| crystal | space group | system | theory | d_max from Ru to its first coordination shell [Å] | mean strain normal to the load axis [%] |
|---|---|---|---|---|---|
| orthorhombic Mo₃RuCN | Imm2 | +1% [100] uniaxial strain | r2SCAN | 2.141 | -0.275 |
| Ti6Nb3FeRu2 | Cmmm | -3% uniaxial strain along [100] | r2SCAN | 2.696 | 1.376 |